Computed values

m-zirconium(IV) oxide, complex of yttrium substituting for zirconium and magnesium substituting for zirconium; DFT-HSE06 (remark: the host may rearrange around Mg_Zr–Y_Zr(+1)); net spin moment (charge +1): 2 μB
CsSmCdSe3 [Cmcm]; vdW-DF3-opt2; formation energy: -1.39 eV per atom
chromium iridium carbide (Cr$_{2}$Ir$_{2}$C) [#166]; DFT-r2SCAN; bulk modulus: 291 GPa
palladium tin sulfide (PdSnS$_{3}$) [#12]; r2SCAN+rVV10 and r2SCAN; mean longitudinal polar phonon: 29 meV
sodium manganese vanadium fluoride (NaMn$_{2}$VF$_{8}$) [#65]; r2SCAN+U; electrons per atom (filled shells, Mn 3d): 5.1; band centre from the valence band top (filled shells, Mn 3d): -1.95 eV; electrons per atom (filled shells, V 3d): 2.9; band centre from the valence band top (filled shells, V 3d): -2.16 eV; electrons per atom (filled shells, F 2p): 5.7; band centre from the valence band top (filled shells, F 2p): -4.60 eV
palladium platinum fluoride (PdPtF$_{6}$) [#14]; DFT-r2SCAN; hole mass (along b): 2.8 m_e; hole mass (at 12° from a): 3.0 m_e; hole mass (at 12° from the normal to the ab plane): 6.6 m_e
ZrTi2CuIn2 [I4/mmm]; HISS; volume: 18.4 Å³ per atom
BaMnFeF7 [P21/c], (010) surface, ending in F over F, from the bulk band edges; DFT-HSE06; surface electron affinity: 4.12 eV
hafnium tungsten nitride (HfW$_{2}$N$_{2}$) [#71]; PET-MAD-S 1.6 (machine-learned potential); lowest optical phonon at the zone centre (negative if imaginary): 114.6 cm⁻¹
thorium plutonium sulfide (Th$_{2}$PuS$_{3}$) [#12]; DFT-r2SCAN; calculated band gap with spin-orbit coupling: 0.00 eV
baddeleyite-type niobium(V) oxynitride [#14], antisite nitrogen on the oxygen sublattice; DFT-HSE06; transition level above valence band (0/-1): 0.78 eV; transition level below conduction band (0/-1): 1.98 eV
tetragonal BiOCl [P4/nmm], Se on Cl's site; r2SCAN+rVV10 with HSE06 band edges; unpaired electrons (charge +3): 0.00; unpaired electrons (charge +2): 1; unpaired electrons (charge +1): 0.00; unpaired electrons (charge 0): 1; unpaired electrons (charge -1): 0.00
palladium copper boride (Pd$_{3}$Cu$_{3}$B) [#227]; DFT-r2SCAN; nearest neighbours (Pd–B): 2.13 Å; nearest neighbours (Cu–Cu): 2.40 Å
C$_{4}$H$_{20}$B$_{6}$N$_{2}$O$_{14}$ [#2]; r2SCAN+rVV10; electron density of states mass: 0.74 m_e; effective density of conduction states at 300 K: 1.6e+19 per cm³; distance to the next conduction band: 0.94 eV; hole mass: 18 m_e; hole density of states mass: 14 m_e; effective density of valence states at 300 K: 1.3e+21 per cm³
Ti2Mn3Al [P63/mmc]; DFT-r2SCAN; shear modulus: 79 GPa
Co-Ga-Al compound CoGa$_{4}$Al [#140]; DFT-r2SCAN; formation energy: -0.14 eV per atom